DFT results

r²SCAN run on TiMo2B2 (P4/mbm) finished: rigidity modulus = 204 GPa, Young's modulus = 493 GPa
r²SCAN run on PbBiCu4FeS6 (Pmc21) finished: rigidity modulus = 28.1 GPa, Young's modulus = 74.1 GPa, Poisson's ratio = 0.32, ρ_calc = 6.09 g/cm³, bulk modulus under hydrostatic loading = 67.5 GPa, elastic anisotropy (universal index) = 0.41; vs experiment: density 6.06 g/cm³ (miharaite)
r2SCAN+rVV10 run on tetragonal CuZn2SnSe4 (copper zinc tin selenide) (No. 121) finished: rigidity modulus = 11.2 GPa, Young's modulus = 31.5 GPa, Poisson's ratio = 0.41, ρ_calc = 5.41 g/cm³, bulk modulus under hydrostatic loading = 60.0 GPa, elastic anisotropy (universal index) = 0.08
r²SCAN run on tetragonal intermetallic Ti5CrFe4 (No. 123) finished: rigidity modulus = 104 GPa, Young's modulus = 263 GPa, Poisson's ratio = 0.26, ρ_calc = 6.56 g/cm³, bulk modulus under hydrostatic loading = 184 GPa, elastic anisotropy (universal index) = 0.27